First-principles data

- F₆Ge₂Sn [C2/c]: r²SCAN+rVV10 nearest neighbours (Ge–F) 1.83 Å, nearest neighbours (Sn–F) 2.18 Å
- Ge₂IrRhY [I-4m2]: DFT (r2SCAN) nearest neighbours (Ir–Ge) 2.45 Å, nearest neighbours (Rh–Ge) 2.45 Å, nearest neighbours (Y–Ge) 3.17 Å
- Zr6Ir2N [P21/c]: DFT (r2SCAN) nearest neighbours (Zr–N) 2.26 Å, nearest neighbours (Zr–Ir) 2.65 Å
- TiV5Au2 [P-4m2]: DFT (r2SCAN) nearest neighbours (V–V) 2.43 Å, nearest neighbours (Ti–V) 2.47 Å, nearest neighbours (V–Au) 2.73 Å
- HoYCu2O4 [P-3m1]: DFT (r2SCAN) nearest neighbours (Cu–O) 1.81 Å, nearest neighbours (Ho–O) 2.27 Å, nearest neighbours (Y–O) 2.28 Å
- Cs2NaAlBr6 [P-3m1]: r²SCAN+rVV10 nearest neighbours (Al–Br) 2.53 Å, nearest neighbours (Na–Br) 2.83 Å, nearest neighbours (Cs–Br) 3.75 Å
- vanadium(III) chloride [P-1]: r²SCAN+U+rVV10 nearest neighbours (V–Cl) 2.33 Å
- CsRbCu2Se2 [P21/m]: r²SCAN+rVV10 nearest neighbours (Cu–Se) 2.27 Å, nearest neighbours (Rb–Se) 3.44 Å, nearest neighbours (Cs–Se) 3.57 Å
- CaF₄Mg [P4/nbm]: DFT (r2SCAN) nearest neighbours (Mg–F) 1.92 Å, nearest neighbours (Ca–F) 2.34 Å
- CaCu₃Pt₂ [P6/mmm]: DFT (r2SCAN) nearest neighbours (Cu–Cu) 2.57 Å, nearest neighbours (Pt–Cu) 2.57 Å, nearest neighbours (Ca–Pt) 2.97 Å
- C₁₃H₁₀Br₂N₂O [C2/c]: r²SCAN+rVV10 nearest neighbours (H–N) 1.02 Å, nearest neighbours (C–H) 1.08 Å, nearest neighbours (C–O) 1.24 Å, nearest neighbours (C–C) 1.39 Å, nearest neighbours (C–Br) 1.90 Å
- PdAg2Au3 [P21/m]: DFT (r2SCAN) nearest neighbours (Pd–Au) 2.85 Å, nearest neighbours (Ag–Ag) 2.86 Å, nearest neighbours (Ag–Au) 2.86 Å
- CNaO₅Pu [P6₃/mmc]: r²SCAN+U nearest neighbours (C–O) 1.28 Å, nearest neighbours (Pu–O) 1.80 Å, nearest neighbours (Na–O) 2.83 Å
- InSrZn [P6₃/mmc]: DFT (r2SCAN) nearest neighbours (Zn–In) 2.77 Å, nearest neighbours (Sr–Zn) 3.46 Å
- CsGe2Cl5 [I4/mcm]: r²SCAN+rVV10 nearest neighbours (Ge–Cl) 2.32 Å, nearest neighbours (Cs–Cl) 3.53 Å
- Ag₂Cl₆IrNa [R-3]: DFT (r2SCAN) nearest neighbours (Ir–Cl) 2.36 Å, nearest neighbours (Ag–Cl) 2.61 Å, nearest neighbours (Na–Cl) 2.80 Å
- Nb3SBr7 [P3m1]: r²SCAN+rVV10 nearest neighbours (Nb–S) 2.39 Å, nearest neighbours (Nb–Br) 2.55 Å
- K6PbBr8 [R-3]: r²SCAN+rVV10 nearest neighbours (Pb–Br) 3.02 Å, nearest neighbours (K–Br) 3.26 Å
- BaCuO₅Os [C2/c]: r²SCAN+U nearest neighbours (Os–O) 1.87 Å, nearest neighbours (Cu–O) 1.96 Å, nearest neighbours (Ba–O) 2.62 Å
- ScTiB3 [Cmcm]: DFT (r2SCAN) nearest neighbours (B–B) 1.79 Å, nearest neighbours (Ti–B) 2.38 Å, nearest neighbours (Sc–B) 2.48 Å
- Er7FeI12 [R-3]: r²SCAN+rVV10 nearest neighbours (Er–Fe) 2.55 Å, nearest neighbours (Er–I) 2.99 Å
- Mg14NbSb [Amm2]: DFT (r2SCAN) nearest neighbours (Mg–Mg) 3.06 Å, nearest neighbours (Mg–Nb) 3.10 Å, nearest neighbours (Nb–Sb) 3.12 Å
- NbPd9Sb2 [P4/mmm]: DFT (r2SCAN) nearest neighbours (Nb–Pd) 2.74 Å, nearest neighbours (Pd–Pd) 2.74 Å, nearest neighbours (Pd–Sb) 2.81 Å
- F₁₂Li₃Mg₄Na [Im-3]: DFT (r2SCAN) nearest neighbours (Li–F) 1.96 Å, nearest neighbours (Mg–F) 1.97 Å, nearest neighbours (Na–F) 2.64 Å